We ran DFT (r2SCAN) on LaRuPtGe₂ (P4/nmm) and found that its (Vxx − Vyy)/Vzz at the La site is 0.00, its Ru-site Vzz is 9.12 ×10²¹ V/m² and its (Vxx − Vyy)/Vzz at the Ru site is 0.00.